DFT results

At the hybrid DFT (HSE06) level, BiAlPAs (space group No. 160) shows a unit cell volume (hexagonal axes) of 659.6 Å³ and a number of formula units Z of 6.